Simulation summary

CaHg intermetallic in Cmcm; r²SCAN+SOC; unit cell volume (8 atoms): 220.5 Å³; volume per atom: 27.56 Å³
Mg$_{2}$RuInGa$_{2}$ intermetallic in C2/m; HISS; unit cell volume: 213.8 Å³; number of atoms in the cell: 12; volume per atom: 17.82 Å³
HfTi2Ir2PdZnIn2 in Amm2; PET-MAD-S 1.6 (machine-learned potential); unit cell volume (Z = 2): 306.6 Å³
Hf10Ga3Pb2C6 in P-6m2; DFT (r2SCAN); cell volume V (21 atoms): 350.1 Å³
Ba4Se3SI4 in C2; DFT (r2SCAN); volume of the unit cell (Z = 2): 940.5 Å³
LiNbO$_{3}$ (lithium niobium oxide) in P4mm; DFT (r2SCAN); volume of the unit cell (Z = 1): 62.80 Å³
Ca2AlNbO6 in R-3; DFT (r2SCAN); cell volume V (hexagonal axes, Z = 3): 333.3 Å³
V$_{2}$Mo$_{2}$C$_{3}$ (vanadium molybdenum carbide) in C2/m; DFT (r2SCAN); volume of the conventional unit cell (Z = 2): 151.8 Å³
NaB$_{6}$ (sodium boride) in Pm-3m; DFT (r2SCAN); unit cell volume (7 atoms): 71.61 Å³
Cd$_{2}$Zn$_{4}$SeS$_{5}$ in P1; Stillinger-Weber (force field); unit cell volume (Z = 1): 263.7 Å³
HfZrSe4S2 in Pm; r²SCAN+rVV10; conventional cell volume: 180.2 Å³; number of atoms in the cell: 8
Li4Pd3Ga in R-3m; DFT (r2SCAN); unit cell volume (hexagonal axes): 323.3 Å³; number of formula units Z: 3; volume per atom: 13.47 Å³
NdZrAs (neodymium zirconium arsenide) in P4/nmm; DFT (r2SCAN); conventional cell volume: 143.8 Å³; number of formula units Z: 2
rock salt YSb in Fm-3m; PET-MAD-S 1.6 (machine-learned potential); unit cell volume: 238.5 Å³; number of atoms in the cell: 8
CaZnVO4 in Imma; r²SCAN+D3(BJ)-ATM; cell volume (Z = 4): 337.0 Å³
Al$_{2}$SbP in P-6m2; DFT (LDA); conventional cell volume: 96.66 Å³; number of formula units Z: 1; volume per atom: 24.17 Å³